DFT results

crystal, symmetry, functional, phonon entropy at 50 K [J/(mol K)], phonon entropy at 100 K [J/(mol K)], phonon entropy at 200 K [J/(mol K)], phonon entropy at 298 K [J/(mol K)], phonon entropy at 600 K [J/(mol K)], phonon entropy at 1000 K [J/(mol K)]
K2Ni3F8, C2/m, r2SCAN+U, 25, 88, 222, 326, 537, 698
Bi3In5S12, C2/m, DFT-r2SCAN, 108, 264, 522, 702, 1036, 1288
BaTb2ZnO5, Pnma, DFT-r2SCAN, 18.9, 64.8, 154.8, 225.0, 367.2, 478.8
CePtIn, P-62m, DFT-r2SCAN, 23.7, 60.6, 107.7, 136.5, 188.4, 226.5